Computed values

PBEsol gives monoclinic BaSb in C2/m, No. 12 a unit cell volume of 305.1 Å³ and a number of atoms in the cell of 8.

r2SCAN+SOC gives cubic Zn3Hf in Pm-3m, No. 221 a unit cell volume (Z = 1) of 63.81 Å³.

PBE predicts that orthorhombic B2AlAs3 in Imm2, No. 44 has a unit cell volume (12 atoms) of 202.1 Å³.

PET-OMat-S (machine-learned potential) predicts that cubic FeSr2I6 in Fm-3m, No. 225 has a unit cell volume of 1282 Å³ and a number of atoms in the cell of 36.

HSE06 gives K2Li2SeTe in P4mm a unit cell volume of 163.1 Å³, a number of atoms in the cell of 6 and a volume per atom of 27.19 Å³.

GFN1-xTB (tight binding) predicts that tetragonal Ga3P2As in I-4m2, No. 119 has a unit cell volume (Z = 2) of 275.5 Å³ and a volume per atom of 22.96 Å³.

r2SCAN gives cubic Al4Ru3Ni in Im-3m, No. 229 a unit cell volume (16 atoms) of 206.4 Å³ and a volume per atom of 12.90 Å³.

r2SCAN predicts that rhombohedral Nb2CN in R-3m, No. 166 has a unit cell volume (hexagonal axes, Z = 3) of 132.8 Å³ and a volume per atom of 11.07 Å³.

r2SCAN+D3(BJ) gives orthorhombic GaInO3 in Cmc21, No. 36 a unit cell volume (Z = 4) of 246.7 Å³.

MACE-MPA-0 (machine-learned potential) gives tetragonal PbSnS2 in P4/mmm, No. 123 a unit cell volume of 104.6 Å³ and a number of formula units Z of 1.

r2SCAN predicts that rhombohedral CuS in R3m, No. 160 has a unit cell volume (hexagonal axes, 18 atoms) of 310.3 Å³ and a volume per atom of 17.24 Å³.

r2SCAN+rVV10 gives trigonal CdPbI3 in P-3m1, No. 164 a unit cell volume (10 atoms) of 403.5 Å³ and a volume per atom of 40.35 Å³.

MACE-MPA-0+D3(BJ) (machine-learned potential) gives trigonal Bi4As2Se3 in P-3m1, No. 164 a unit cell volume of 249.1 Å³ and a number of atoms in the cell of 9.

PBEsol predicts that hexagonal MoP in P-6m2, No. 187 has a unit cell volume (Z = 1) of 28.33 Å³.

r2SCAN gives tetragonal ZnCd2MgTe4 in I-42m, No. 121 a unit cell volume of 531.7 Å³ and a number of atoms in the cell of 16.

MACE-MPA-0 (machine-learned potential) predicts that PdPtSi in P-62m has a unit cell volume (Z = 3) of 132.7 Å³.

PBEsol gives cubic Co4AgNb in F-43m, No. 216 a unit cell volume (24 atoms) of 292.2 Å³.

PBE predicts that Hf3Ni4Ge2Si2 in Immm has a unit cell volume (Z = 2) of 318.6 Å³ and a volume per atom of 14.48 Å³.

PBEsol+D3(BJ) predicts that tetragonal ordered InP0.2As0.8 in I-4m2, No. 119 has a unit cell volume (20 atoms) of 536.6 Å³ and a volume per atom of 26.83 Å³.

rSCAN predicts that half-Heusler PtTiGe has a unit cell volume of 210.0 Å³ and a number of atoms in the cell of 12.

r2SCAN predicts that hexagonal W3MgN6 in P63/mmc, No. 194 has a unit cell volume of 191.6 Å³ and a number of atoms in the cell of 20.

r2SCAN+rVV10 gives monoclinic IrNi7Ta4 in C2/m, No. 12 a unit cell volume (Z = 2) of 312.9 Å³.

PET-OMat-S+D3(BJ) (machine-learned potential) predicts that tetragonal TiRb2Br4Cl2 in I4/mmm, No. 139 has a unit cell volume of 548.2 Å³, a number of atoms in the cell of 18 and a volume per atom of 30.45 Å³.

PET-OMAD-S (machine-learned potential) gives tetragonal Ge3C in P-4m2, No. 115 a unit cell volume of 67.18 Å³, a number of atoms in the cell of 4 and a volume per atom of 16.80 Å³.